Simulation summary

Crystal  Symmetry  System  Functional  Averaged surface energy E_surf [J m-2]  Mean tensile surface stress averaged over in-plane directions [N/m]
MoHfP  P-62m  (0001) surface, Hf3P-terminated, with Mo3P2 beneath and, on the other side, Mo3P2-terminated, with Hf3P beneath  r²SCAN  2.81  3.0